Computed values

CaLaCrMoO6 in Pc
functional: HSE06
net magnetization: 0.10 Bohr magnetons per atom

TbBi2O4I in P4/mmm, at 600 K
functional: r2SCAN
upper cut-off frequency enclosing 50% of the integrated spectral thermal conductivity κ(ω) for 100 nm grains: 71 cm⁻¹
upper cut-off frequency enclosing 90% of the integrated spectral thermal conductivity κ(ω) for 100 nm grains: 317 cm⁻¹